First-principles data

Crystal  Space group  System  Method  Remark  Result
Sr2SnO4  Pbam  -  DFT-r2SCAN  -  hole mass (along a) 2.4 m_e; hole mass (along c) 6.7 m_e; hole mass (along b) 17 m_e
K2NpO6Y  Fm-3m, no. 225  -  DFT-r2SCAN  -  field gradient Vzz (K) 0.00 ×10²¹ V/m²; field gradient Vzz (Y) 0.00 ×10²¹ V/m²; field gradient Vzz (Np) 0.00 ×10²¹ V/m²; field gradient Vzz (O) 3.05 ×10²¹ V/m²; field gradient's asymmetry (O) 0.00; quadrupole coupling size (O) 1.89 MHz
lead niobate  P-31m, no. 162  -  G0W0@r²SCAN, with spin-orbit coupling where it matters, averaged at 300 K, over all directions  -  mean hole mass by G0W0 0.62 mₑ
CoNi2Si3  P4/mmm, no. 123  -  LAK  doubtful: it includes the strain energy of another functional's geometry  formation energy -0.1 eV per atom
CeCuSb2  P4/nmm  -  DFT-r2SCAN  -  volume 24 Å³ per atom
CoLaY  Cm, no. 8  -  DFT-r2SCAN  -  plasma frequency 1.32 eV; rms Fermi velocity 1.50 ×10⁵ m/s; resistivity times mean free path 45.9 ×10⁻¹⁶ Ω m²; lowest plasma frequency 0.98 eV; highest plasma frequency 1.71 eV; resistivity times mean free path along best axis 30.3 ×10⁻¹⁶ Ω m²
Pd3As2S8  P-3m1  Pd migration by the vacancy mechanism, charge: 2, path: the easiest  HSE06 on a learned potential's paths  -  migration barrier 1.49 eV
tetragonal palladium monoxide  P42/mmc, no. 131  n-type carriers  r²SCAN + spin-orbit coupling  The undoped crystal's own electrons and holes change the coefficient by 10 μV/K or more up to 10²¹ per cm³ at 300 K, up to 10²¹ at 600 K and up to 10²¹ at 900 K, and the second set's often at heavier doping and lower temperature too. Those values, of which some even have their sign reversed, hang on the overlap, and on giving electrons and holes the same relaxation time. r2SCAN can close a real gap  highest power factor over relaxation time (300 K) 3.4 ×10¹⁰ W/(m K² s); highest power factor over relaxation time (600 K) 2.2 ×10¹⁰ W/(m K² s); highest power factor over relaxation time (900 K) 0.92 ×10¹⁰ W/(m K² s)
CrMn2Ti  P4/mmm, no. 123  -  DFT-r2SCAN  -  elastic constant (C11) 149 GPa; elastic constant (C12) 52.6 GPa; elastic constant (C13) 45.2 GPa; elastic constant (C33) 120 GPa; elastic constant (C44) 90.3 GPa; elastic constant (C66) 74.9 GPa
RbHg(HF2)F4  P-1  -  DFT-r2SCAN  -  field gradient Vzz (Rb) -4.07 ×10²¹ V/m²; field gradient's asymmetry (Rb) 0.38; quadrupole coupling size (Rb) 13.1 MHz; highest NQR line (Rb) 6.72 MHz; field gradient's asymmetry (H) 0.03
Al3C4Si2Ti3  P-3m1, no. 164  neutral aluminum-on-titanium antisite (6-fold site), 48-atom supercell  WC  doubtful: the cells may differ in a second way, such as a distortion that only some of them made, so their differences needn't come from the stated change  density of states within about 0.4 eV of the Fermi level 0.267 states/eV per atom
ScAlO3  R3m  -  DD-r²SCANH  -  excess of the least direct gap over the band gap by DD-r2SCANH 0.43 eV
amorphous O0.7143Ta0.2857  -  oxygen-site chlorine  DFT-HSE06  this method failed its lab check; a learned potential made the glass  standard deviation over sites of the transition level above valence band (+1/0) 0.19 eV
ScTa2Ru  Immm  -  DFT (LDA)  -  density of states within about 0.2 eV of the Fermi level 0.762 states/eV per atom; mean Fermi velocity 3.882 10⁵ m/s
Br4Fr2Zn  P21/m, no. 11  -  r²SCAN+rVV10  -  electrons per atom (filled shells, Zn 3d) 10; band centre from the valence band top (filled shells, Zn 3d) -5.28 eV; electrons per atom (filled shells, Br 4p) 5.7; band centre from the valence band top (filled shells, Br 4p) -1.07 eV
ZnMnIn2Br6  P1  -  r²SCAN+U+rVV10  -  hole mass (at 3° from [01−1]) 3.0 m_e; hole mass (at 5° from [1−1−1]) 7.2 m_e; hole mass (at 5° from a) 9.6 m_e
Ag2AuMnS4  I-42m, no. 121  -0.5% biaxial strain parallel to (001)  PBEsol+DMFT  -  largest lasting moment of a d shell in the paramagnet 2.806 μB; largest instantaneous moment of a d shell 3.216 μB
Ge2Ni3Pd3Si  P-62m, no. 189  -  DFT-r2SCAN  -  interband ε2 (0.5 eV) 41; interband ε2 (0.75 eV) 25; interband ε2 (1 eV) 26; interband ε2 (1.25 eV) 34; interband ε2 (1.5 eV) 34; interband ε2 (2 eV) 19
BrCl3PdRb2  Amm2, no. 38  -  DFT-PBEsol  -  static dielectric constant 5
D022 vanadium trialuminide  -  +1% biaxial strain parallel to (110)  DFT-HSE06  -  density of states within about 0.2 eV of the Fermi level 0.118 states/eV per atom; energy relative to the unstrained cell 2.961 meV/atom; mean in-plane stress, positive in tension 3.266 GPa
ScZrRuAl  P4mm  -  DFT-r2SCAN  -  field gradient Vzz (Al) -0.18 ×10²¹ V/m²; field gradient's asymmetry (Al) 0.00; quadrupole coupling size (Al) 0.628 MHz; highest NQR line (Al) 0.188 MHz
IrRhY2  P4/mmm, no. 123  -  DFT-r2SCAN  -  unscreened plasma energy of free electrons 4.79 eV; least unscreened plasma energy over polarisations 4.54 eV; lowest plasmon 11.06 eV; plasmonic quality −ε1/ε2 at 633 nm 0.69; sunlight absorbed by an opaque piece 38 %; daylight through a 10 nm film 47 %
(001) AuCu2 surface  I41/amd, no. 141  17.2 Å thick film  optB86b-vdW  -  work function 5.0 eV
CaLi2O7Ta2  I4/mmm, no. 139  -  DFT-r2SCAN  -  field gradient Vzz (Li) 0.24 ×10²¹ V/m²; field gradient's asymmetry (Li) 0.00; quadrupole coupling size (Li) 0.235 MHz; highest NQR line (Li) 0.118 MHz; field gradient Vzz (Ca) 0.121 ×10²¹ V/m²; field gradient's asymmetry (Ca) 0.00